Formula	Symmetry	Case	Functional	Remark	Result
Sc3GeSe2	No. 71	under uniaxial strain of +3% in the [100] direction	TM	-	cell volume per atom 20.6 A^3/atom
Ho3Co2Ge4	No. 12	-	r2SCAN	-	cell volume per atom 18.4 A^3/atom
Zn5Ga2Al4	No. 12	-	r2SCAN	-	second-order elastic constant C44 27.6 GPa; second-order elastic constant C55 18.0 GPa; second-order elastic constant C66 18.1 GPa; second-order elastic constant C15 13.5 GPa; second-order elastic constant C25 4.3 GPa; second-order elastic constant C35 6.0 GPa
Sc11Cu4Al9	No. 65	-	r2SCAN	-	interband ε2 at 3 eV 11; interband ε2 at 5 eV 7.8
LaYNiCu	No. 38	-	PET-OMat-S (machine-learned potential)	-	E_form -0.30 eV per atom
ZrTi3N4O2	No. 38	-	MACE-MPA-0 (machine-learned potential)	-	bulk elastic modulus 143 GPa
AgInSeS	No. 24	S vacancy defect (Vac_S), under the most favorable growth conditions for the defect	r2SCAN+rVV10 with HSE06 band edges	further charges may be stable	formation energy (EF = Eg/2) 1.60 eV
amorphous Si0.81Ba0.19OxNy (N/(N+O) = 0.77)	-	-	r2SCAN+rVV10	a learned potential made the glass	high-frequency relative permittivity (ε∞) 3.73; εs 10.2